* W₃Mo₃Al₂C₄ [P3m1]: DFT-PBEsol formation energy per atom 0.00 eV/atom
* Ca₂NiIn₂ [C2/m]: DFT-r2SCAN formation energy per atom -0.41 eV/atom
* Y0.5Ca0.5B6 [Pm-3m], random alloy: DFT-r2SCAN formation energy per atom -0.48 eV/atom
* NiAgCu₃ [Imm2]: r2SCAN+rVV10 (remark: doubtful: it includes the strain energy of another functional's geometry) formation energy per atom 0.11 eV/atom
* brunogeierite (Fe₂GeO₄): rVV10 formation energy per atom -1.37 eV/atom
* B2 FeRh [Pm3̄m]: DFT-r2SCAN formation energy per atom -0.23 eV/atom
* AgBO₂ [I4̄2d]: DFT-PBEsol formation energy per atom -1.44 eV/atom
* CaCd₅Cl₁₂ [C2/m]: r2SCAN+rVV10 formation energy per atom -1.65 eV/atom
* PtTe₅ [Cmmm]: optB88-vdW formation energy per atom -0.12 eV/atom
* LaCo₂BGe [I4mm]: DFT-r2SCAN formation energy per atom -0.43 eV/atom
* La₆MgO₄(PO₄)₄ [P1̄]: DFT-HSE06 formation energy per atom -3.16 eV/atom
* RbK₅Br₆ [C2/m]: r2SCAN+rVV10 formation energy per atom -1.98 eV/atom
* YPd₄GaAl₂ [R3̄m]: DFT-r2SCAN formation energy per atom -0.83 eV/atom
* InScB2P4 [I-42m]: BEEF-vdW formation energy per atom -0.18 eV/atom
* Cs4Bi2O5 [Cm]: r2SCAN+rVV10 formation energy per atom -1.50 eV/atom
* ZrPd₆Pt₂ [Immm]: PET-OMat-S (machine-learned potential) formation energy per atom -0.47 eV/atom